{"compound": "Ta5C3", "space_group": "P63/mcm", "method": "PET-OMat-S (machine-learned potential)", "unit cell volume (Z = 2) [Å³]": 202.5}
{"compound": "tetragonal RuMoVTa", "space_group": "P4mm", "method": "mBEEF", "unit cell volume [Å³]": 59.15, "number of atoms in the cell": 4, "volume per atom [Å³]": 14.79}
{"compound": "trigonal ordered Hf0.5Zr0.5S2", "space_group": "P-3m1", "method": "LDA", "unit cell volume (6 atoms) [Å³]": 125.2, "volume per atom [Å³]": 20.86}
{"compound": "Ba2Sb2O5", "space_group": "P21/m", "method": "r²SCAN", "unit cell volume [Å³]": 380.0, "number of formula units Z": 2, "volume per atom [Å³]": 21.11}
{"compound": "monoclinic GaIn5P2Sb4", "space_group": "Cm", "method": "r2SCAN+D3(BJ)", "unit cell volume (Z = 2) [Å³]": 726.4}
{"compound": "Mn2IrNi3Ga2", "space_group": "P-4m2", "method": "GGA-PBEsol", "unit cell volume [Å³]": 97.34, "number of formula units Z": 1, "volume per atom [Å³]": 12.17}
{"compound": "gamma-CsPbI3", "space_group": "Pnma", "method": "r²SCAN", "unit cell volume (20 atoms) [Å³]": 932.4, "volume per atom [Å³]": 46.62}
{"compound": "tetragonal AgTlS", "space_group": "P4/nmm", "method": "rVV10", "unit cell volume (6 atoms) [Å³]": 145.6, "volume per atom [Å³]": 24.27}
{"compound": "calcite-type GaBO3", "space_group": "R-3c", "method": "GGA-PBEsol", "unit cell volume (hexagonal axes) [Å³]": 258.6, "number of atoms in the cell": 30}
{"compound": "hexagonal Ti6BSi2", "space_group": "P-62m", "method": "GGA-PBE", "unit cell volume [Å³]": 132.3, "number of atoms in the cell": 9}
{"compound": "cubic GaSb", "method": "PET-OMat-S+D3(BJ) (machine-learned potential)", "unit cell volume (Z = 4) [Å³]": 230.3}
{"compound": "triclinic KSO4", "space_group": "P-1", "method": "GGA-PBEsol", "unit cell volume (Z = 2) [Å³]": 186.3}